We ran r2SCAN+rVV10 on holmium arsenide (100) on hafnium(0001) and found that its separation work is 2.24 J/m^2, its shortest nearest-neighbour distance across the interface is 2.72 Å and its work function difference (HoAs minus Hf) is -0.62 eV.